Simulation summary

Compound, Space group, Theory, Result
rock-salt ScC, Fm-3m, optB88-vdW, unit cell volume 102.1 Å³; number of formula units Z 4
TiHfGe₂O₈, "Immm, orthorhombic", PBEsol, unit cell volume 250.5 Å³; number of atoms in the cell 24; volume per atom 10.44 Å³
HgMg₃O₄, "P4/nmm, tetragonal", PBEsol, unit cell volume 176.8 Å³; number of atoms in the cell 16
In₂LuKBr₆, "R3, rhombohedral", PBEsol, unit cell volume (hexagonal axes) 1085 Å³; number of atoms in the cell 30; volume per atom 36.18 Å³
Ta2WVS8, P3m1, rev-vdW-DF2, unit cell volume 222.8 Å³; number of formula units Z 1; volume per atom 18.56 Å³
MoWS₄, "P6̄m2, hexagonal", rev-vdW-DF2, unit cell volume 108.6 Å³; number of formula units Z 1
Zn₂Co₄VNb, "P4/mmm, tetragonal", r2SCAN, unit cell volume (Z = 1) 98.56 Å³
Heusler Ru2TaGa, Fm-3m, r2SCAN, unit cell volume 232.5 Å³; number of atoms in the cell 16
YBO₃, "Pnma, orthorhombic", r²SCAN+U, unit cell volume (Z = 4) 240.0 Å³; volume per atom 12.00 Å³
C5H4N2O3S2, P-1, PET-OMAD-S+D3(BJ) (machine-learned potential), unit cell volume 331.1 Å³; number of formula units Z 2
CuBaTe₂, "P2₁/c, monoclinic", r2SCAN, unit cell volume 483.5 Å³; number of formula units Z 4
Rb₂SeCl₄IBr, "I4mm, tetragonal", PET-OMat-S+D3(BJ) (machine-learned potential), unit cell volume (18 atoms) 562.7 Å³; volume per atom 31.26 Å³
Pt₂Si₃, "P4̄c2, tetragonal", PET-OMat-S (machine-learned potential), unit cell volume 315.2 Å³; number of formula units Z 4; volume per atom 15.76 Å³
Ti₂ZrScAs₂, "I4mm, tetragonal", r2SCAN, unit cell volume 213.4 Å³; number of formula units Z 2; volume per atom 17.78 Å³
Al₄Ag₂PtIr, "P4mm, tetragonal", MACE-MPA-0 (machine-learned potential), unit cell volume (8 atoms) 122.5 Å³; volume per atom 15.32 Å³
In₃Cd₂Li₃, "Immm, orthorhombic", r2SCAN, unit cell volume (16 atoms) 327.7 Å³; volume per atom 20.48 Å³